compound & symmetry & theory & energy offset between the first and second valence bands [eV] \\
\hline
Cs$_3$CaMg$_2$Br$_9$ & P-3m1 & r2SCAN+rVV10 & 0.00 \\